Q: What does HSE06 give for an antimony substitutional on tellurium in Ba2SrTeO6 (R-3, #148) (remark: further charges may be stable)?
A: The transition level above valence band (+1/-1) is 0.97 eV and the transition level below conduction band (+1/-1) is 4.31 eV.

Q: What does r2SCAN with HSE06 band edges give for Bi vacancy in AgBi3O2(PO4)2 (P1) (site 1a at 0.18 0.59 0.07)?
A: The transition level above valence band (-2/-3) is 1.59 eV and the transition level below conduction band (-2/-3) is 2.13 eV.

Task: estimate the r2SCAN+rVV10 with HSE06 band edges result for a strontium antisite on the rubidium site in Rb2SrThS4 (P2/m, #10) (site multiplicity 1, Wyckoff letter e, coordinates 0.5 0.5 0) (remark: further charges may be stable).
Answer: transition level above valence band (+1/0) 2.94 eV and transition level below conduction band (+1/0) 0.27 eV

Q: What does HSE06 give for a mercury antisite on the magnesium site in MgHgO2 (R-3m, #166)?
A: The transition level above valence band (+2/+1) is 0.15 eV, the transition level below conduction band (+2/+1) is 3.07 eV, the transition level above valence band (+1/0) is 0.76 eV and the transition level below conduction band (+1/0) is 2.45 eV.